Calculated properties

## α-Sr₃P₂O₈, Cl_O defect, 6c position, (x, y, z) = (0, 0, 0.33), growth chemical potentials minimizing the defect's E_form
r2SCAN with HSE06 band edges results
formation energy with Fermi level in mid gap: 3.13 eV

## TiGa₄O₈ in No. 12, Hᵢ defect, in the growth regime where the defect forms most readily
r2SCAN with HSE06 band edges results
remark: further charges may be stable
formation energy with Fermi level in mid gap: -0.42 eV

## CsSmC₂O₆ in No. 15, Sm_Cs defect, in the growth regime where the defect forms most readily
r2SCAN with HSE06 band edges results
remark: further charges may be stable
formation energy with Fermi level in mid gap: 1.98 eV

## TaInSr₂O₆ in No. 12, V_Ta defect, in the growth regime where the defect forms most readily
r2SCAN with HSE06 band edges results
remark: further charges may be stable
formation energy with Fermi level in mid gap: 3.47 eV

## C₁₂H₁₂Br₂CdN₂O₂ in No. 2, V_H defect, 2i, frac. coords. 0.39 0.61 0.15, atomic μ fixed by the host's decomposition phases
r2SCAN+rVV10 with HSE06 band edges results
formation energy with Fermi level in mid gap: 0.99 eV

## ordered In₀.₂₅Al₀.₇₅Sb in No. 215, Alᵢ defect, in the growth regime where the defect forms most readily
r2SCAN+rVV10 with HSE06 band edges results
remark: further charges may be stable
formation energy with Fermi level in mid gap: 2.61 eV

## ordered Mg₀.₄Zn₀.₆Se₀.₂S₀.₈ in No. 119, V_Zn defect, Wyckoff 2a (0, 0, 0), at the chemical potential limit that most favors the defect
r2SCAN with HSE06 band edges results
remark: further charges may be stable
formation energy with Fermi level in mid gap: 1.78 eV

## Zn₂SrSb₂ in No. 164, O_Sb defect, in the growth regime where the defect forms most readily
r2SCAN+rVV10 with HSE06 band edges results
formation energy with Fermi level in mid gap: 1.25 eV

## α-W₂La₂O₉, F_O defect, 2i, frac. coords. 0.23 0.82 0.09, growth conditions minimizing the defect's E_form
r2SCAN with HSE06 band edges results
remark: further charges may be stable
formation energy with Fermi level in mid gap: -0.68 eV

## Cu₄Na₂S₃ in No. 12, Mg_Na defect, 4i, frac. coords. 0.17 0 0.34, growth conditions minimizing the defect's E_form
r2SCAN with HSE06 band edges results
remark: further charges may be stable
formation energy with Fermi level in mid gap: 1.14 eV

## ordered Mg₀.₅Zn₀.₅Se₀.₅S₀.₅ in No. 156, F_S defect, in the growth regime where the defect forms most readily
r2SCAN with HSE06 band edges results
formation energy with Fermi level in mid gap: 1.03 eV

## Al₄CdSb₄S in No. 160, Al_Cd defect, in the growth regime where the defect forms most readily
r2SCAN+rVV10 with HSE06 band edges results
formation energy with Fermi level in mid gap: 0.63 eV

## ErNaCs₂Cl₆ in No. 225, Mg_Er defect, in the growth regime where the defect forms most readily
r2SCAN+rVV10 with HSE06 band edges results
remark: further charges may be stable
formation energy with Fermi level in mid gap: -0.58 eV

## BaSr2AlO4F in I4/mcm, O vacancy, in the growth that favours it most
r2SCAN with HSE06 band edges results
formation energy with Fermi level in mid gap: 0.60 eV

## Ba8Al10O5(BO3)12 in P-1, O vacancy, site 2i at 0.32 0.29 0.09, in the growth that favours it most
r2SCAN with HSE06 band edges results
formation energy with Fermi level in mid gap: 1.99 eV

## Ga₄CdAs₄Se in No. 160, N_Se defect, in the growth regime where the defect forms most readily
r2SCAN with HSE06 band edges results
formation energy with Fermi level in mid gap: 1.43 eV